Simulation summary

tetragonal BaCuPF (P4/nmm) | r²SCAN+rVV10 | cell volume: 152.3 Å³ | number of formula units Z: 2 | volume per atom: 19.04 Å³
tetragonal Ba5SrZn2 (I4/mmm) | GGA-PBEsol | cell volume: 701.7 Å³ | number of formula units Z: 2
tetragonal Ca2La4Pd5Pt (I4/mmm) | r²SCAN | cell volume: 569.7 Å³ | number of formula units Z: 2 | volume per atom: 23.74 Å³
InB2As3 (P63/m) | r²SCAN+rVV10 | cell volume: 253.8 Å³ | number of atoms in the cell: 12 | volume per atom: 21.15 Å³
rhombohedral CsBiS2 (R-3m) | r²SCAN+rVV10 | cell volume (hexagonal axes, Z = 3): 361.2 Å³ | volume per atom: 30.10 Å³
BaAlCuAs2 (I-4m2) | HSE | cell volume (Z = 2): 222.1 Å³ | volume per atom: 22.21 Å³
InAlTe2 (Cc) | PET-OMAD-S (machine-learned potential) | cell volume: 475.8 Å³ | number of atoms in the cell: 16 | volume per atom: 29.74 Å³
triclinic Pb3ZnP5O9N5 (P1) | r²SCAN | cell volume (23 atoms): 286.1 Å³